Computed values

We ran r2SCAN on Sn2Pb2Nd5 [Cmce] and found that its conventional cell volume is 1149 Å³ and its number of atoms in the cell is 36. We ran r2SCAN on Ga3AuLa [Cmcm] and found that its conventional cell volume is 410.0 Å³ and its number of formula units Z is 4. We ran PET-OMAD-S (machine-learned potential) on bcc rubidium and found that its conventional cell volume is 169.0 Å³, its number of atoms in the cell is 2 and its volume per atom is 84.51 Å³. When GaNi2Ca [P6_3/mmc] is calculated with PET-OMat-S (machine-learned potential), the conventional cell volume (Z = 2) is 143.5 Å³. We ran r2SCAN+rVV10 on TlCuTiS3 [Cmcm] and found that its conventional cell volume is 469.7 Å³ and its number of atoms in the cell is 24. When Al3Ru [P6_3/mmc] is calculated with SevenNet-l3i5 (machine-learned potential), the conventional cell volume is 123.8 Å³ and the number of formula units Z is 2. When ZrLaGe [I4/mmm] is calculated with r2SCAN+rVV10, the conventional cell volume (12 atoms) is 308.9 Å³. When CuAl2 [P-3m1] is calculated with PBEsol, the conventional cell volume (Z = 1) is 43.11 Å³.